Within r2SCAN+U, Fr2NpBr6 [Fm-3m] is found to have a formation energy per atom of -1.90 eV atom⁻¹.